First-principles data

formula, space group, measured, method, result
CuAgS, "Cmcm, No. 63", density = 6.26 g/cm³ (stromeyerite), r2SCAN+rVV10, crystal density 6.35 g cm⁻³; cohesion energy 3.62 eV per atom
inverse Heusler CoMn2Ge, "F-43m, No. 216", -, GGA-PBE, crystal density 8.51 g cm⁻³; signed distance to the hull of all other phases (positive above) 47 meV atom⁻¹; cohesion energy 4.27 eV per atom; DOS(E_F) 1.00 per eV per atom
Cu2BaO2, "I41/amd, No. 141", -, r²SCAN, crystal density 5.98 g cm⁻³; cohesion energy 4.60 eV per atom
BaAgTeF, "P4/nmm, No. 129", -, GGA-PBE, crystal density 6.37 g cm⁻³; signed distance to the hull of all other phases (positive above) -27 meV atom⁻¹; cohesion energy 3.98 eV per atom
LuLiCs2I6, "Fm-3m, No. 225", -, r2SCAN+rVV10, crystal density 4.92 g cm⁻³; signed distance to the hull of all other phases (positive above) 3 meV atom⁻¹; cohesion energy 3.29 eV per atom
BC6, "R-3m, No. 166", -, r²SCAN, crystal density 3.31 g cm⁻³; signed distance to the hull of all other phases (positive above) 299 meV atom⁻¹; cohesion energy 7.13 eV per atom; DOS(E_F) 0.10 per eV per atom
SrN2, I4/mmm, -, r2SCAN+rVV10, crystal density 4.29 g cm⁻³; DOS(E_F) 0.474 per eV per atom
CsNbF3, Pm-3m, -, r²SCAN, crystal density 5.34 g cm⁻³; signed distance to the hull of all other phases (positive above) 320 meV atom⁻¹; cohesion energy 4.58 eV per atom